Calculations on DyIr2Si2 [I4/mmm] with r²SCAN yield a Δ_SC (no 4f moments) of 0.016 meV, a London penetration depth λ_L without 4f magnetic moments of 51 nm, a superconducting coherence length without 4f magnetic moments of 5500 nm, an electronic heat capacity coefficient renormalised by electron-phonon coupling of 6.3 mJ/(K² mol of formula units), a Fermi-level density of states g(E_F) summed over spin of 0.40 per eV per atom and an unscreened plasma frequency of 4.5 eV.